1. Pd3SbAs (space group C2/m, no. 12): r2SCAN meta-GGA spectral width of the hyperbolic regime 0.00 eV, interband ε_2 averaged over 800–2500 nm 48
2. Fe2CuSr3O9 (space group P-3m1, no. 164): r2SCAN meta-GGA average spin moment per Fe atom including induced moments 2.84 Bohr magnetons
3. kesterite SnZnCu2Se4, point defect Sb_Sn: HSE06 hybrid DFT transition level ε(+/0) measured from the VBM 0.57 eV, transition level ε(+/0) measured down from the CBM 0.42 eV, transition level ε(0/-) measured from the VBM 0.98 eV, transition level ε(0/-) measured down from the CBM 0.01 eV
4. CoMoTiHf (space group P4mm, no. 99): r2SCAN meta-GGA bulk modulus B 159 GPa
5. ZnCo2Hf2 (space group Immm, no. 71), (100) facet, 8.0 Å thin film: DFT-LDA DOS within ~0.2 eV of E_F 0.761 states/eV per atom
6. ordered Hg0.5Cd0.5Te (space group Pbam, no. 55), (100) facet: r2SCAN meta-GGA specific surface energy 0.10 J m-2
7. Zn2Ti3Si (space group P4/mmm, no. 123): r2SCAN meta-GGA lowest q = 0 optical phonon frequency ν_opt (minus sign if imaginary) 109.2 cm⁻¹
8. CdLu2SiO6 (space group R-3): SevenNet-l3i5 (machine-learned potential) bulk modulus B 132 GPa
9. Ga3In2As4Sb (space group R3m, no. 160), ε_biax = -1% in the (0001) plane: GGA-PBEsol (remark: without LO-TO splitting) maximum zone-center phonon frequency (no LO-TO splitting) 250 cm⁻¹
10. S2I2O11 (space group P21/c, no. 14), point defect N_O, Wyck. 4e, frac. coords [0.25, 0.22, 0.81]: DD-RSH-CAM transition level ε(+/0) measured from the VBM 1.73 eV, transition level ε(+/0) measured down from the CBM 4.37 eV, transition level ε(0/-) measured from the VBM 3.24 eV, transition level ε(0/-) measured down from the CBM 2.86 eV
11. Ga5Cu7Zr (space group Imm2, no. 44): r2SCAN meta-GGA absorptive part of the interband relative permittivity at 0.5 eV 99, absorptive part of the interband relative permittivity at 0.75 eV 69, absorptive part of the interband relative permittivity at 1 eV 40, absorptive part of the interband relative permittivity at 1.25 eV 30, absorptive part of the interband relative permittivity at 1.5 eV 23, absorptive part of the interband relative permittivity at 2 eV 21
12. C10H6N4O5Zn (space group P-1, no. 2): r2SCAN+rVV10 V_zz at the Zn nucleus -4.08 ×10²¹ V/m², EFG asymmetry (Zn) 0.70, absolute value of the nuclear quadrupole coupling constant of zinc 12.0 MHz, highest Zn NQR frequency 3.34 MHz
13. MnSrAsO6 (space group P312, no. 149): r2SCAN+U solar absorptance α_s (opaque) 82 %, fraction of daylight transmitted by a 10-nm-thick film 93 %, spectral width of the hyperbolic regime 0.00 eV, interband ε_2 averaged over 800–2500 nm 6.6
14. Mg2WMoN4 (space group P-6m2), temperature: 300: r2SCAN meta-GGA lattice thermal conductivity along [001] at room temperature obtained by solving the BTE with r2SCAN force constants 15.98 W m⁻¹ K⁻¹, κ_L(isotopically pure)/κ_L(natural) − 1 (r2SCAN, 300 K) 18.7 %
15. antiperovskite Sr3PbO (space group Pm-3m): r2SCAN+rVV10 net magnetization 0.00 Bohr magnetons per atom
16. PaK2S3 (space group C2/m, no. 12): r2SCAN+rVV10 Pa–S nearest-neighbor distance 2.76 Å, K–S nearest-neighbor distance 3.04 Å
17. IrRhCoFe (space group Pmmm, no. 47): r2SCAN meta-GGA density of electronic states at ε_F 0.56 per eV per atom
18. Co10TiB3 (space group Fm-3m, no. 225): r2SCAN meta-GGA mean Bader basin volume V_Bader of Ti 9.1 Å³, mean Bader basin volume V_Bader of Co 10.8 Å³, mean Bader basin volume V_Bader of B 7.5 Å³
19. In2Cu (space group C2/c, no. 15): r2SCAN meta-GGA absorptive part of the interband relative permittivity at 0.5 eV 57, absorptive part of the interband relative permittivity at 0.75 eV 26, absorptive part of the interband relative permittivity at 1 eV 25, absorptive part of the interband relative permittivity at 1.25 eV 30, absorptive part of the interband relative permittivity at 1.5 eV 31, absorptive part of the interband relative permittivity at 2 eV 27
20. AlY4Te (space group Pnma, no. 62): r2SCAN meta-GGA mean Bader basin volume V_Bader of Y 22.6 Å³, mean Bader basin volume V_Bader of Al 41.9 Å³, mean Bader basin volume V_Bader of Te 43.0 Å³
21. IrRh3 (space group Pm-3m, no. 221), +1.5% uniaxial deformation along [001]: GGA-PBEsol lowest q = 0 optical phonon frequency ν_opt (minus sign if imaginary) 153.7 cm⁻¹
22. RuCs2I2F4 (space group C2/m, no. 12): r2SCAN+rVV10 Ru–F nearest-neighbor distance 1.93 Å, Ru–I nearest-neighbor distance 2.70 Å, Cs–F nearest-neighbor distance 3.02 Å
23. melt-quenched amorphous SiBOxNy (Si:B = 89:11, O:N = 38:62): r2SCAN+rVV10 (remark: a learned potential made the glass) longitudinal speed of sound 8.94 km/s, transverse sound velocity 5.18 km/s
24. AuRuTa2 (space group Pmm2, no. 25): r2SCAN meta-GGA net magnetization 0.00 Bohr magnetons per atom
25. AlRu3Nb2 (space group P4/mmm, no. 123): r2SCAN meta-GGA volume 15.0 Å³/atom
26. NiCaO3 (space group Cmcm, no. 63): HSE06 hybrid DFT calculated bandgap energy 1.79 eV
27. CoMoP2 (space group P63/mmc, no. 194): r2SCAN meta-GGA absolute value of the nuclear quadrupole coupling constant of cobalt 2.11 MHz, highest Co NQR frequency 0.452 MHz, V_zz at the P nucleus 1.27 ×10²¹ V/m², EFG asymmetry (P) 0.00
28. Mg2VPt5B2 (space group P4/mbm): GGA-PBE max. atomic spin moment m_s 0.000 Bohr magnetons
29. MgBa2Sb2 (space group Ibam, no. 72): r2SCAN+rVV10 elastic stiffness constant C44 13.3 GPa, elastic stiffness constant C55 19.4 GPa, elastic stiffness constant C66 14.9 GPa
30. Cr2MnCoO6 (space group R3, no. 146): r2SCAN+U convex hull distance ΔE_hull 27 meV per atom, mass density 5.36 g/cm^3
31. K2CaTa2O7 (space group I4/mmm): r2SCAN meta-GGA (remark: without LO-TO splitting) maximum zone-center phonon frequency (no LO-TO splitting) 812 cm⁻¹
32. NiZnSiO4 (space group Cmcm, no. 63): r2SCAN+U shear modulus μ 74.1 GPa, Young's modulus E 195 GPa, transverse contraction ratio 0.31, mass density 5.05 g/cm^3, bulk modulus (K) 169 GPa, universal elastic anisotropy (A_U) 0.84